GGA-PBEsol run on Sr₄TaNb₃O₁₄ in #38 finished: cell volume V = 609.8 Å³, number of formula units Z = 2
HSE06 run on Rb₂GeBr₂I₂ in #139 finished: volume of the conventional unit cell = 566.8 Å³, number of atoms in the cell = 14
GGA-PBEsol run on MgCdZn₄S₆ in #8 finished: volume of the conventional unit cell = 495.4 Å³, number of atoms in the cell = 24, volume per atom = 20.64 Å³
r²SCAN run on RbNaSiF₆ in #216 finished: unit cell volume = 523.1 Å³, number of atoms in the cell = 36, volume per atom = 14.53 Å³
r²SCAN run on La₂InAlO₆ in #14 finished: volume of the conventional unit cell = 250.0 Å³, number of formula units Z = 2, volume per atom = 12.50 Å³
r²SCAN run on RbBr in #160 finished: cell volume V (hexagonal axes) = 498.3 Å³, number of atoms in the cell = 12
r²SCAN run on Lu5IrPb2 in Cmcm finished: volume of the unit cell (Z = 4) = 808.6 Å³
GGA-PBE run on Sr₄SiIBr₃ in #215 finished: unit cell volume (9 atoms) = 397.6 Å³, volume per atom = 44.18 Å³
r²SCAN run on TiMoB₂ in #38 finished: volume of the conventional unit cell (Z = 2) = 82.00 Å³
rVV10 run on Ti₂SiAsTe₂ in #115 finished: unit cell volume (Z = 1) = 130.8 Å³
GGA-PBEsol run on Ti₄N₃O in #65 finished: unit cell volume = 150.2 Å³, number of formula units Z = 2
HISS run on MnCu₂Al Heusler alloy in #225 finished: conventional cell volume (Z = 4) = 219.4 Å³, volume per atom = 13.71 Å³
GGA-PBEsol run on Cd₆S₅Se in #164 finished: unit cell volume (12 atoms) = 240.9 Å³
r²SCAN run on TaW₂N₅ in #156 finished: unit-cell volume (8 atoms) = 78.88 Å³
r²SCAN run on SrCe₂O₄ in #9 finished: unit cell volume = 418.6 Å³, number of formula units Z = 4, volume per atom = 14.95 Å³
SevenNet-0 (machine-learned potential) run on NaCa2LaTi4O12 in P-42m finished: unit cell volume (20 atoms) = 233.2 Å³, volume per atom = 11.66 Å³
GGA-PBEsol run on ScPtP in #187 finished: cell volume (3 atoms) = 49.47 Å³
GGA-PBE run on BaZrS3 in P63/mmc finished: volume of the conventional unit cell = 258.6 Å³, number of formula units Z = 2
r²SCAN run on Ca₄CdO₅ in #12 finished: cell volume V = 271.8 Å³, number of formula units Z = 2
r2SCAN+D3(BJ) run on anatase IrO₂ finished: unit-cell volume = 143.7 Å³, number of formula units Z = 4
r²SCAN run on W2ReOs4BeB2 in P4/mbm finished: unit-cell volume (Z = 2) = 242.2 Å³
r²SCAN run on LiZn₂InTe₄ in #121 finished: unit cell volume (16 atoms) = 490.7 Å³
PET-OMat-S (machine-learned potential) run on Z-phase TaCrN in #129 finished: unit cell volume = 67.43 Å³, number of formula units Z = 2, volume per atom = 11.24 Å³
r²SCAN run on RhCo₄ in #139 finished: cell volume (Z = 2) = 116.0 Å³